DFT results

Formula  Symmetry  Method  Remark  Result
β-FeMoO4  C2/m  r2SCAN+U  -  total spin moment 0.00 μB/formula unit
Li5TiP3  Imm2  DFT (r2SCAN)  -  net magnetic moment 0.00 μB per formula unit
Zn2NiO4  No. 12  DFT (r2SCAN)  -  net moment per formula unit 0.00 μB
KBaNiO3  No. 64  DFT (r2SCAN)  -  total magnetic moment per formula unit 0.00 μB
Zr3Co4Ge2Si2  No. 71  DFT (r2SCAN)  -  total magnetic moment 0.00 μB/formula unit
Sc3Ti3FeBi2  P-62m  WC  another spin order may be lower  total magnetization per formula unit 0.89 Bohr magnetons
Pt2Al2Ge  No. 164  DFT (r2SCAN)  -  total spin moment per formula unit 0.00 μB
Be2FeF7  No. 65  r2SCAN+U  -  net moment per formula unit 0.00 μB
Tl4RhRu3O14  No. 51  DFT (r2SCAN)  the magnetic order is undecided  total spin moment per formula unit 0.00 μB
Ca3PbSe4  No. 139  r2SCAN+rVV10  -  magnetic moment 0.00 μB per formula unit
CaZn2Al2  No. 139  DFT (r2SCAN)  -  total spin moment 0.00 μB per formula unit
MgFe4(PO4)4  No. 2  r2SCAN+U  -  total spin moment 0.00 μB per formula unit
LaY7O12  C2/c  r2SCAN+rVV10  -  net moment 0.00 μB/formula unit
TbOs2SiB  No. 107  DFT (PBE)  4f moments left out  net moment 0.00 μB/formula unit
PtCo3  No. 65  DFT (PBEsol)  -  magnetic moment 5.42 μB/formula unit
FeGeP2  No. 33  DFT (r2SCAN)  -  net moment per formula unit 0.00 μB
Ba3CaTc2O9  No. 164  DFT (r2SCAN)  -  net magnetic moment 0.00 μB per formula unit
Ti4Sb2O11  C2/c  DFT (r2SCAN)  -  total spin moment 0.00 μB/formula unit
MoRuIr6Co4  No. 2  DFT (PBEsol)  another spin order may be lower  total magnetic moment 3.19 μB per formula unit
ScBeGe  P63/mmc  DFT (PBE)  -  net magnetic moment 0.00 μB per formula unit
Zr3Ta6PbSnC7  No. 156  DFT (r2SCAN)  the magnetic order is undecided  magnetic moment per formula unit 0.41 μB
ScZrAgGa  No. 216  DFT (r2SCAN)  -  net magnetic moment 1.1 μB/formula unit
InBO3 (indium(III) borate)  No. 182  hybrid DFT (HSE06)  -  total magnetic moment 0.00 μB/formula unit
Ta11Ru6Hg2  No. 129  DFT (PBEsol)  -  total spin moment 0.00 μB per formula unit
Mn5PdS8  No. 12  r2SCANh  the magnetic order is undecided  net moment 0.00 μB/formula unit
L10 manganese aluminum  -  rev-vdW-DF2  other calculations of this phase find no net moment  total spin moment per formula unit 2.27 μB
RbIn(CO3)2  C2/c  hybrid DFT (HSE06)  -  magnetic moment per formula unit 0.00 μB
BaAl(BO3)F2 (barium aluminum borate difluoride)  No. 176  DFT (r2SCAN)  -  total magnetic moment 0.00 μB per formula unit
Ca3O2  No. 147  DFT (r2SCAN)  the magnetic order is undecided  total spin moment per formula unit 0.14 μB
cubic europium(II) titanate  -  vdW-DF2  in its own antiferromagnetic order  total magnetization per formula unit 0.00 Bohr magnetons
CaCu3Ni2W2O12  No. 201  r2SCAN+U  -  total spin moment 0.00 μB per formula unit
Sr2Ga3  Immm  DFT (r2SCAN)  -  total magnetic moment per formula unit 0.00 μB